Simulation summary

NaAgZnS2 (space group #156)
functional: PET-OMat-S (machine-learned potential)
lowest optical phonon at the zone centre (negative if imaginary): 39.05 cm⁻¹

Ba2Gd(BO3)2Cl (space group #11)
functional: DFT-r2SCAN
isochoric specific heat at 298 K: 0.370 J/(g K)